Calculations on MoPd₃Pt₄ (space group I4/mmm, No. 139) with DFT-r2SCAN yield an energy above hull of 21 meV/atom, a cohesive energy of 5.25 eV/atom, a states at Fermi level of 0.85 per eV per atom, an unenhanced Sommerfeld coefficient of 16.08 mJ/(mol K²), a density of 16.42 g/cm³ and a formation energy with spin-orbit coupling of -0.161 eV/atom.
Calculations on Fe14ZnSi (space group P4/mmm) with DFT-r2SCAN yield an energy above hull of 16 meV/atom, a cohesive energy of 4.52 eV/atom, a states at Fermi level of 0.55 per eV per atom, an unenhanced Sommerfeld coefficient of 21.0 mJ/(mol K²) and a density of 7.76 g/cm³.